## Pt₂Ga₂Al in P3̄m1
DFT (r2SCAN) results
volume: 16 Å³/atom